Simulation summary

## B-diniobium pentoxide, O vacancy, 8f lattice site located at 0.11, 0.45, 0.97
hybrid DFT (HSE06) results
remark: further charges may be stable
PL FWHM (300 K, hole capture, initial charge +1): 0.70 eV

## lithium aluminum nitride [Ia-3, no. 206], N self-interstitial
r²SCAN with HSE06 band edges results
PL FWHM (300 K, electron capture, initial charge 0): 0.61 eV

## BiSbS3 [Pnma], S vacancy, site 4c at 0.32 0.25 0.21
r²SCAN+rVV10 with HSE06 band edges results
remark: further charges may be stable
PL FWHM (300 K, electron capture, initial charge +1): 0.41 eV

## Ba3Al4O9 [P-1, no. 2], Al self-interstitial
r²SCAN with HSE06 band edges results
remark: further charges may be stable
PL FWHM (300 K, hole capture, initial charge +1): 0.65 eV